DFT results

According to MACE-MPA-0 (machine-learned potential), AuGaSeTe in P4/mmm, #123 has a unit cell volume (Z = 1) of 92.93 Å³. At the CHGNet 0.3.0+D3(BJ) (machine-learned potential) level, wurtzite InN in P63mc shows a unit cell volume of 62.61 Å³, a number of formula units Z of 2 and a volume per atom of 15.65 Å³.